{"formula": "wurtzite CdTe", "sg": "P63mc", "xc": "SevenNet-l3i5 (machine-learned potential)", "unit cell volume (4 atoms) [Å³]": 145.6}
{"formula": "CoAl31", "sg": "Pm-3m, cubic", "xc": "r2SCAN", "unit cell volume (Z = 1) [Å³]": 501.4}
{"formula": "Mg3NbO4N", "sg": "P1", "xc": "r2SCAN", "unit cell volume [Å³]": 97.83, "number of formula units Z": 1, "volume per atom [Å³]": 10.87}
{"formula": "Tl2NbBr2I4", "sg": "I4/mmm, tetragonal", "xc": "vdW-DF3-opt2", "unit cell volume [Å³]": 625.2, "number of formula units Z": 2}
{"formula": "Zn3Hg5Se4Te4", "sg": "Cm", "xc": "PET-OMAD-S+D3(BJ) (machine-learned potential)", "unit cell volume (32 atoms) [Å³]": 889.0}
{"formula": "Sr2ZnP2", "sg": "Ibam, orthorhombic", "xc": "MACE-MPA-0 (machine-learned potential)", "unit cell volume (20 atoms) [Å³]": 507.8, "volume per atom [Å³]": 25.39}
{"formula": "ScNbSn", "sg": "P4/nmm, tetragonal", "xc": "PBEsol", "unit cell volume (6 atoms) [Å³]": 125.9, "volume per atom [Å³]": 20.98}
{"formula": "InGa2N2Bi", "sg": "P3m1, trigonal", "xc": "PBEsol", "unit cell volume (6 atoms) [Å³]": 109.0}
{"formula": "Na2ZrF6 (sodium hexafluorozirconate(IV))", "sg": "P-31m, trigonal", "xc": "MS-B86bl", "unit cell volume (9 atoms) [Å³]": 134.6}
{"formula": "CeCuAl", "sg": "P-62m, hexagonal", "xc": "r2SCAN", "unit cell volume [Å³]": 181.3, "number of formula units Z": 3, "volume per atom [Å³]": 20.15}
{"formula": "LiLaMg2", "sg": "Fm-3m", "xc": "r2SCAN", "unit cell volume [Å³]": 426.6, "number of formula units Z": 4}
{"formula": "delafossite silver gallate", "sg": "R-3m, rhombohedral", "xc": "LDA", "unit cell volume (hexagonal axes, 12 atoms) [Å³]": 140.4}
{"formula": "TiNiGe", "sg": "Pnma, orthorhombic", "xc": "PET-OMAD-S (machine-learned potential)", "unit cell volume (12 atoms) [Å³]": 161.8}
{"formula": "Ga3BN2P2", "sg": "P-4m2", "xc": "OFR2", "unit cell volume (8 atoms) [Å³]": 107.2, "volume per atom [Å³]": 13.40}
{"formula": "VNbO4", "sg": "Cmmm, orthorhombic", "xc": "SevenNet-0 (machine-learned potential)", "unit cell volume [Å³]": 140.6, "number of atoms in the cell": 12}
{"formula": "In2Ti3TeO12", "sg": "P1", "xc": "r2SCAN", "unit cell volume (18 atoms) [Å³]": 203.0}